Within a calculation of effective masses (r2SCAN on HSE06's structure, without spin-orbit coupling), BaBi2Ta2O9 (I4/mmm) is found to have an electron density-of-states effective mass of 0.75 mₑ, a hole density-of-states effective mass of 4.48 mₑ, an average hole effective mass of 2.73 mₑ, a minimum energy separation to the next conduction band for states near the CBM of 0.05 eV, an electron effective mass in the lightest direction of 0.40 mₑ and a heaviest principal electron mass of 4.34 mₑ.

Within a calculation of effective masses (r2SCAN on HSE06's structure, without spin-orbit coupling), InI₂ (No. 52) is found to have an electron density-of-states effective mass of 0.63 mₑ, a hole density-of-states effective mass of 6.99 mₑ, an average hole effective mass of 5.09 mₑ, a minimum energy separation to the next conduction band for states near the CBM of 0.06 eV, an electron effective mass in the lightest direction of 0.54 mₑ and a heaviest principal electron mass of 0.75 mₑ.